{"compound": "GaGeSe", "space_group": "R-3m", "method": "r2SCAN+rVV10", "net magnetic moment [μB per atom]": 0.0}
{"compound": "Ba2CeSbO6", "space_group": "C2/m", "method": "r2SCAN+U", "net magnetic moment [μB per atom]": 0.1}